Computed values

r2SCAN+rVV10 predicts that KAg2PSe3S (space group Cm, #8) has a ΔE_hull of 6 meV atom⁻¹, a cohesive energy of 3.24 eV per atom and a D_calc of 4.69 g/cm³.
r2SCAN+rVV10 gives C14H14OSe (space group P-1) a 11 component of the elastic stiffness tensor in Voigt notation of 17.0 GPa, a 12 component of the elastic stiffness tensor in Voigt notation of 8.4 GPa, a 13 component of the elastic stiffness tensor in Voigt notation of 7.3 GPa, a 22 component of the elastic stiffness tensor in Voigt notation of 29.0 GPa, a 23 component of the elastic stiffness tensor in Voigt notation of 8.2 GPa and a 33 component of the elastic stiffness tensor in Voigt notation of 22.6 GPa.